First-principles data

1. Ge1 O4 Si1 (space group C2/m, No. 12): rigid-ion Morse (force field) (remark: doubtful: it relaxed to a cell whose proportions differ from the given one's by over 8%) unit cell volume 232.1 Å³, number of formula units Z 4
2. RbLiCdS2 (space group P3m1): PET-MAD-S 1.6 (machine-learned potential) unit cell volume (5 atoms) 123.1 Å³